Simulation summary

[DFT (r2SCAN)] Ba2N8Si5 [Pmn2_1]: formation energy from the elements = -1.37 eV/atom
[DFT (r2SCAN)] AlF6Ir(10-10) surface [R-3], 4.3 Å thick: surface electron affinity (EA) = 6.39 eV
[HSE06 + SOC] Mg2Mo3O8 [P6_3mc]: intrinsic conductivity per unit relaxation time (σ/τ) at T = 900 K = 0.00014 ×10¹⁸ per Ω m s
[r²SCAN+rVV10] Br8HgTl2 [C2/m]: conduction-band density-of-states effective mass = 0.38 m0, conduction-band effective DOS at 300 K = 5.9e+18 per cm³, energy separation between the two lowest conduction bands = 0.40 eV, hole mass = 1.8 m0, m_dh* = 4.7 m0, VB effective density of states at 300 K = 2.6e+20 per cm³
[r²SCAN+U] Mn4Nb2O9 [P-3c1]: formation energy from the elements = -2.53 eV/atom
[DFT (r2SCAN)] AuHf2Ir2 [P4/mbm]: unscreened Drude plasma energy = 4.13 eV, lowest of the three principal unscreened plasma energies = 3.64 eV, energy of the lowest plasmon mode = 13.12 eV, opaque-surface solar absorptance α_sol = 42 %, daylight transmittance of a 10 nm film = 24 %, width of the photon-energy range with hyperbolic dispersion = 0.00 eV
[DFT (r2SCAN)] Ga4InIr3Sr2 [P-4m2]: Re(ε) at 633 nm = -5.1, absorptive part ε_2 of the complex permittivity for 633 nm light = 18
[r²SCAN+rVV10] TiAl(101) on TiSi-terminated Mn5Si3-structured Ti5Si3(10−11): ideal work of separation = 3.13 J/m^2, interfacial work of adhesion (bounded above by 2γ of the metal) = 3.13 J/m^2, contact angle (CA) = 58 degrees, interfacial spacing d = 1.80 angstrom
[DFT (r2SCAN)] ordered Mg0.2Zn0.8Se0.2Te0.8 [Imm2], same cell size and shape as CdZn4SeTe4: lowest zone-center optical phonon frequency (negative if imaginary) = 42.55 cm⁻¹, mean high-frequency relative permittivity = 6.965, long-wavelength refractive index n_∞ averaged over polarisation directions = 2.639
[r²SCAN + SOC] chalcopyrite silver gallium selenide, hole-type charge carriers (remark: The undoped crystal's own electrons and holes change the coefficient by 10 μV/K or more up to 10¹⁸ per cm³ at 900 K, and the second set's often at heavier doping and lower temperature too. Those values hang on the gap, and on giving electrons and holes the same relaxation time. r2SCAN usually makes a gap too narrow. HSE06 gives these bands a gap of 1.41 eV): S at carrier concentration 1e+18 cm⁻³ and T = 300 K = 436 uV/K, S at carrier concentration 1e+19 cm⁻³ and T = 300 K = 251 uV/K, S at carrier concentration 1e+20 cm⁻³ and T = 300 K = 126 uV/K, S at carrier concentration 1e+21 cm⁻³ and T = 300 K = 63 uV/K
[DFT (LDA)] ordered LaP0.5Sb0.5 [P4/mmm] (remark: without LO-TO splitting): highest Γ-point phonon frequency = 176 cm⁻¹
[r²SCAN shifted to the HSE06 gap] Ga2Os [Fddd]: a-axis refractive index at 589 nm = 6.76, n_b(589 nm) = 5.53, RI at 589 nm (along c) = 6.78
[r²SCAN+D4] C16 Zr2Ni [I4/mcm]: lattice constant a = 6.463 angstrom, c = 5.230 angstrom; vs observed: a = 6.49, c = 5.27 Å (CuAl2 type)
[rVV10] ordered TiS2Br1.5Cl0.5 [P1] (remark: without LO-TO splitting): highest Γ-point phonon frequency = 551 cm⁻¹
[r²SCAN with HSE06 band edges] diamond cubic silicon, nitrogen interstitial defect (N_i): (+1/0) level relative to the valence band maximum = 0.53 eV, (+1/0) level's depth below the conduction band minimum = 0.62 eV, (0/−1) level relative to the valence band maximum = 0.93 eV, (0/−1) level's depth below the conduction band minimum = 0.22 eV; vs observed: Si (Fd-3m): defect level below the conduction band 0.142 eV (for N, donor, ion implanted at 625 C, possibly interstitial N)
[DFT (LDA)] potassium trichloride [R-3m]: mean atomic volume = 35.0 Å3/atom
[r²SCAN+rVV10] C13H12N2O2 [P21]: E above hull = 291 meV per atom, E_coh per atom = 5.01 eV/atom, crystallographic density D_x = 1.45 g/cm³
[DFT (r2SCAN)] lead metagermanate [R-3], neutral missing lead atom (VPb): vacancy-induced change in total magnetic moment = 0.00 μ_B
[WC] scheelite lutetium orthovanadate, germanium substitutional on oxygen (Ge_O), site fraction 1/16: total magnetic moment per cell = 2 μ_B
[r²SCAN+rVV10] GaS9Y5(11-1) surface [P-1], top layer Y5S9, then 2 Ga: surface energy = 0.62 J/m^2
[DFT (r2SCAN)] FrAmO2(NO3)3 [R-3c]: computed VBM–CBM gap = 2.35 eV
[DFT (r2SCAN)] RbK2GeF8 [P2/m]: distance between the nearest germanium and fluorine atoms = 1.80 angstrom, distance between nearest fluorine atoms = 1.94 angstrom, distance between the nearest potassium and fluorine atoms = 2.59 angstrom, distance between the nearest rubidium and fluorine atoms = 2.93 angstrom
[r²SCAN+rVV10] ordered Sn0.2Ge0.8Te [Immm]: small-sphere absorption in water over the 400–700 nm range = 5.9 μm²/μm³, small-sphere absorption in water over the 700–1350 nm range = 1.1 μm²/μm³
[DFT (r2SCAN)] Ag3La2Mg [P-3m1]: electron occupation of the 5d subshell per lanthanum atom = 2.5, band center ε_5d − E_F of occupied La states = -1.79 eV, electron occupation of the 4f subshell per lanthanum atom = 0.1, band center ε_4f − E_F of occupied La states = -1.92 eV, electron occupation of the 4d subshell per silver atom = 9.7, band center ε_4d − E_F of occupied Ag states = -5.06 eV
[optB88-vdW] ordered Si1.5Sn0.5C [Cm]: computed VBM–CBM gap = 0.00 eV
[DFT (r2SCAN)] Ir3La [R-3m]: density of states at the Fermi level with spin-orbit coupling = 0.80 per eV per atom, atomisation energy per atom including spin-orbit effects = 6.34 eV/atom
[DFT (r2SCAN)] Pt6SbTi [P4/mmm]: density of states at the Fermi level with spin-orbit coupling = 0.66 per eV per atom
[DFT (r2SCAN)] tarbuttite (zinc hydroxyphosphate): electron occupation of the 3d subshell per zinc atom = 10, barycentre of the filled part of the Zn 3d band referenced to the valence band edge E_v = -4.03 eV, electron occupation of the 1s subshell per hydrogen atom = 0.3, barycentre of the filled part of the H 1s band referenced to the valence band edge E_v = -6.01 eV, electron occupation of the 3p subshell per phosphorus atom = 1.0, barycentre of the filled part of the P 3p band referenced to the valence band edge E_v = -5.30 eV
[r²SCAN+rVV10] amorphous HfO2-Nb2O5-ZrO2-GeO2 (14.9 mol% Nb2O5, 9.2 mol% ZrO2 and 6.9 mol% GeO2, balance HfO2) (remark: a learned potential made the glass): dens. = 7.367 g/cm³, Young's modulus E = 124.390 GPa, average coordination number of the cations = 6.216, avg. bond length = 2.068 angstrom, ΔE_f = -3.359 eV/atom
[DFT (r2SCAN)] Cu2LaRh [Pmmn]: incompressibility = 94 GPa
[DFT (r2SCAN)] Li5O6Ru [C2/m]: DOS(E_F) = 0.31 per eV per atom
[r²SCAN+rVV10] amorphous HfO2-TiO2-SiO2-Al2O3 (25.9 mol% TiO2, 20.5 mol% SiO2 and 8.1 mol% Al2O3, balance HfO2) (remark: a learned potential made the glass; this method failed its lab check; its conductivities tend to be low): AF thermal conductivity at 600 K = 0.973 W/m·K